{"compound": "BeInAlS4", "space_group": "I-4", "method": "r2SCAN meta-GGA", "m* of holes parallel to the (001) plane [m0]": 3.2, "mh* along c [m0]": 2.7}